When Hf2Se5 in C2/m is calculated with r2SCAN+rVV10, the calculated density is 6.98 g/cc, the energy relative to competing phases is 17 meV atom⁻¹ and the cohesion energy is 5.16 eV atom⁻¹.